DFT results

r2SCAN run on NbV8Mo3 (P3m1) finished: 4d orbital population per Nb atom (occupied states) = 4.2, Nb 4d-band center vs. EF (occupied states) = -2.00 eV, 3d orbital population per V atom (occupied states) = 4.0, V 3d-band center vs. EF (occupied states) = -1.71 eV, 4d orbital population per Mo atom (occupied states) = 5.2, Mo 4d-band center vs. EF (occupied states) = -2.18 eV
LDA run on Hf4ZrS8Te2, neutral Zr-on-Hf antisite (5-fold site) in a sheet, 30-atom cell finished: E_vac − E_CBM = 5.3 eV
HSE06 + SOC run on MgIn₂O₄ (magnesium indium oxide) (Imma, no. 74), electrons in the conduction band finished: maximum S²σ/τ at 300 K = 2.1 ×10¹⁰ W/(m K² s), maximum S²σ/τ at 600 K = 5.8 ×10¹⁰ W/(m K² s), maximum S²σ/τ at 900 K = 10 ×10¹⁰ W/(m K² s)
r2SCAN with HSE06 band edges run on MgBeS₂ (I-42d, no. 122), lithium atom occupying a beryllium lattice site (LiBe), in the growth environment that most promotes this defect (remark: further charges may be stable) finished: formation energy at the VBM for charge state +1 = 1.28 eV, formation energy at the VBM for charge state 0 = 1.21 eV, formation energy at the VBM for charge state -1 = 2.24 eV
r2SCAN run on Ba₃ZnGe₃ (C2/m, no. 12) finished: 5p orbital population per Ba atom (occupied states) = 6.0, Ba 5p-band center vs. EF (occupied states) = -14.17 eV, 3d orbital population per Zn atom (occupied states) = 10, Zn 3d-band center vs. EF (occupied states) = -7.62 eV, 4s orbital population per Ge atom (occupied states) = 1.7, Ge 4s-band center vs. EF (occupied states) = -8.22 eV
r2SCAN+U run on FeSiP₃O₁₁ (R-3c, no. 167), calculated at 600 K finished: median free path of the heat carriers = 11 nm, median group velocity vg of the heat carriers = 3.2 km/s, median relaxation time τ of the heat carriers = 3.9 ps
r2SCAN run on Cr₃Mn₃In₂ (P4mm, no. 99) (remark: the magnetic order is undecided) finished: largest local moment = 3.84 μ_B, magnetization = 0.04 T, Fermi-level spin polarization magnitude = 3 %
HSE06 run on Cd2Br3Cl3 (C2) finished: calculated band gap Eg = 3.9 eV
r2SCAN run on HfRuP (P-62m, no. 189) finished: C11 = 377 GPa, C12 = 157 GPa, C13 = 178 GPa, C33 = 340 GPa, C44 = 100 GPa
r2SCAN run on VFeNiGa (F-43m, no. 216) finished: N(EF) = 0.64 per eV per atom
MACE-MPA-0 (machine-learned potential) run on ScPdGa (Pnma, no. 62) finished: enthalpy of formation = -0.9 eV atom⁻¹
HSE06 run on TaIr₂Co (Amm2, no. 38) finished: calculated band gap Eg = 0.0 eV
r2SCAN run on Fe₃Ir (Immm, no. 71) finished: Drude plasma frequency = 5.28 eV, rms Fermi velocity ⟨v_F²⟩^(1/2) = 6.03 ×10⁵ m/s, bulk resistivity × electron mean free path = 11.7 ×10⁻¹⁶ Ω m², lowest Drude plasma frequency = 5.01 eV, largest intraband plasma frequency = 5.49 eV, ρ0λ along the best axis = 11.1 ×10⁻¹⁶ Ω m²
r2SCAN run on La2PdAgAs2O2 (P-4m2) finished: spectral width of the indefinite-permittivity range = 0.96 eV, average interband contribution to Im(ε) in the 800–2500 nm range = 6.0
HSEsol run on NiO (nickel(II) oxide) (Fm-3m, no. 225), biaxially strained by -0.8% in the (001) plane (remark: not the ground state) finished: magnetization M = 1.0 Bohr magnetons per atom
r2SCAN run on GaN (gallium(III) nitride), vacant gallium site complexed with the hydrogen interstitial (Va_Ga–Hᵢ) finished: (1+/0) thermodynamic transition level above the valence band edge = 0.08 eV, (0/1−) thermodynamic transition level above the valence band edge = 0.85 eV, (1−/2−) thermodynamic transition level above the valence band edge = 1.26 eV
HSE12+SOC run on KCuCl₂ (I-42d, no. 122) finished: calculated band gap Eg = 3.5 eV
r2SCAN run on Mg5Si2O8F2 (P21/c) finished: rms displacement u_rms of Mg along [100] at T = 298 K = 0.072 Å, b-axis RMS displacement of Mg at 298 K = 0.072 Å, rms displacement of Mg along c at 298 K = 0.072 Å, rms displacement u_rms of Si along [100] at T = 298 K = 0.062 Å, b-axis RMS displacement of Si at 298 K = 0.053 Å, rms displacement of Si along c at 298 K = 0.063 Å
r2SCAN run on (10-10)-oriented β-divanadium nitride surface, outermost layer V₂N, subsurface V₂N finished: averaged surface energy E_surf = 3.11 J m-2, average of the principal surface stresses (mean of both faces, tension positive) = 0.0 N/m
r2SCAN+rVV10 run on B₆P (01-12) with a NbAs (101) overlayer (remark: this method failed a lab check: work of separation) finished: W_sep = 2.55 J m-2
r2SCAN run on fluorite CdF2 (Fm-3m) finished: Cd phonon band center = 133 cm-1, F phonon band center = 271 cm-1
r2SCAN run on EuHfS₃ (Pnma, no. 62) (remark: without LO-TO splitting) finished: highest-frequency Γ mode without LO–TO splitting = 411 cm-1
r2SCAN run on Y₃ZrRh₄ (P4/mmm, no. 123) finished: (1/ρ)(dρ/dT) at 300 K = 0.35 % per K, volume resistivity at 77 K = 3.0 μΩ-cm, 8 nm wire resistivity at 300 K along the best of three axes = 20 μΩ-cm, current-weighted average electron MFP ⟨ℓ⟩ at 300 K = 12 nm, Drude relaxation time at 300 K = 19 fs, electronic heat conductivity λe at 300 K by the Wiedemann–Franz–Lorenz law = 48 W m-1 K-1
LDA run on MoAu (Pm-3m, no. 221) (remark: without LO-TO splitting) finished: highest-frequency Γ mode without LO–TO splitting = 115 cm-1
r2SCAN+rVV10 with HSE06 band edges run on MgB₇ (010) on a rhombohedral BaTiO₃ (11-20) substrate finished: hole barrier from the film into the substrate = 2.67 eV, electron barrier from the substrate into the film = 1.16 eV
r2SCAN run on Ca₂Ag₂In₃ (C2/m, no. 12) finished: N(EF) = 0.41 per eV per atom
HSE06 + SOC run on Mg₂CdZnS₄ (I-42m, no. 121), hole transport finished: thermopower S with 1e+18 carriers/cm³ at 600 K = 731 μV K⁻¹, thermopower S with 1e+19 carriers/cm³ at 600 K = 533 μV K⁻¹, thermopower S with 1e+20 carriers/cm³ at 600 K = 338 μV K⁻¹, thermopower S with 1e+21 carriers/cm³ at 600 K = 158 μV K⁻¹
r2SCAN run on Ni₂RuPtAl₄ (R-3m, no. 166) finished: enthalpy of formation = -0.8 eV atom⁻¹
r2SCAN with HSE06 band edges run on ScH2 on ZnO(0001) (remark: this method failed its lab check) finished: n-type barrier height = -0.62 eV, p-type barrier height = 3.12 eV
r2SCAN run on Tl4AgNp3O12 (Im-3m) finished: magnetization M = 0.0 Bohr magnetons per atom
HSE06 run on Hf₅Zn (P-62m, no. 189) finished: volume per atom = 21 Å³/atom
HSE06 run on amorphous O₀.₆La₀.₄, carbon interstitial (Cᵢ), site average (remark: this method failed its lab check; a learned potential made the glass) finished: (4+/3+) thermodynamic transition level above the valence band edge = 3.66 eV, (4+/3+) thermodynamic transition level below the conduction band edge = 1.13 eV, (3+/2+) thermodynamic transition level above the valence band edge = 2.30 eV, (3+/2+) thermodynamic transition level below the conduction band edge = 2.49 eV, (2+/1+) thermodynamic transition level above the valence band edge = 3.75 eV, (2+/1+) thermodynamic transition level below the conduction band edge = 1.04 eV